CrGe (P213) was studied in HSE (remark: doubtful), where its volume equals 16 Å³ per atom.
Within r²SCAN, Rb(HF)(H2PO4) (Pna21) is found to have a bulk modulus of 26 GPa.